PdCd₈Sn₇Sb₈As₈ (P1, triclinic) by r2SCAN+rVV10 → cell volume V 973.1 Å³, number of atoms in the cell 32, volume per atom 30.41 Å³
Nb4VGe (Amm2) by r2SCAN → unit-cell volume (12 atoms) 200.4 Å³, volume per atom 16.70 Å³
body-centered cubic vanadium by PBE → unit cell volume 26.90 Å³, number of atoms in the cell 2
CaMgAl₂Sn₂N₆ (Cm, monoclinic) by HSE06 → conventional cell volume 318.7 Å³, number of atoms in the cell 24